Computed values

r²SCAN gives FeRh4ZnAl2 (P4/mmm, No. 123) a theoretical electronic band gap of 0.0 eV. r2SCAN+U gives BaCuFeAmO5 (P4mm, No. 99) a theoretical minimum direct energy gap of 0.24 eV and a bandgap calculated with spin–orbit coupling (SOC) of 0.00 eV. r²SCAN gives Ag8Au2Zn3 (P-1, No. 2) an Ag 4d projected DOS at the Fermi level (states/eV per Ag atom) of 0.041, an Au 5d projected DOS at the Fermi level (states/eV per Au atom) of 0.069 and a Zn 3d projected DOS at the Fermi level (states/eV per Zn atom) of 0.005. r2SCAN+rVV10 predicts that Cs2Cu2SnSe2S2 (C2/m, No. 12) has a bulk elastic modulus of 33 GPa. r²SCAN predicts that LaIr3Al2 (P6/mmm) (remark: metallic, and in good metals electrons carry most of the heat) has a bulk-to-shear modulus ratio of 1.97, a speed of sound (longitudinal) of 4.96 km s⁻¹, a shear sound velocity of 2.73 km s⁻¹, a mean acoustic wave velocity of 3.04 km s⁻¹, a Debye temperature of 348 K and a κL,min of 0.86 W/(m·K). HSE06+D3 gives Ga12PoS11 (P1, No. 1) a total magnetic moment per atom of 0.0 μB/atom. r²SCAN predicts that Hf_V in V6WSi (Pm-3, No. 200) (1 in 24) has a substitution energy of 1.0 eV. PET-OMAD-S (machine-learned potential) predicts that YZrAs2 (R-3m, No. 166) (on the lattice of YZrP2) has a wavenumber of the lowest-lying optical phonon at the Brillouin zone centre (negative if imaginary) of 171.8 1/cm. r²SCAN predicts that Zr2TiZnN (P4/mmm, No. 123) has a d(log moment)/d(log volume) of 1.52 and a bulk modulus (K) of 153 GPa. r2SCAN+rVV10 gives KGaCl4 (Pnma) a formation energy per atom of -1.8 eV/atom. r²SCAN predicts that TbMo2SbO9 (C2/c, No. 15) has a formation energy per atom of -2.4 eV/atom. r²SCAN predicts that MgGa7 (Fm-3m, No. 225) has an unscreened plasma energy of the conduction electrons of 9.83 eV, a position of the lowest plasmon resonance of 13.69 eV, a −ε1/ε2 at 633 nm of 3.1, a solar absorptance of an opaque sample of 8 %, a daylight transmittance of a 10 nm film of 9 % and an interband ε2 averaged over 800–2500 nm of 116.